Calculated properties

1. mercury pyroantimonate pyrochlore: DFT (r2SCAN) heat of formation -1.2 eV atom⁻¹
2. KH₄F₅ (space group I4₁/a): r2SCAN+rVV10 heat of formation -2.0 eV atom⁻¹
3. Ca₂PI (space group R3̄m): DFT (PBEsol) heat of formation -1.5 eV atom⁻¹
4. NaFe₃(SO₄)₂(OH)₆ (space group R3̄m): DFT (r2SCAN) heat of formation -1.5 eV atom⁻¹
5. CaPd₂Al₂ (space group I4/mmm): DFT (r2SCAN) heat of formation -0.7 eV atom⁻¹
6. RuRh₄Ga₂As (space group Pbam): DFT (r2SCAN) heat of formation -0.5 eV atom⁻¹
7. K3Fe3Cl13 (space group P2): r2SCAN+rVV10 heat of formation -1.5 eV atom⁻¹
8. KBeSb (space group P6₃/mmc): DFT (r2SCAN) heat of formation -0.4 eV atom⁻¹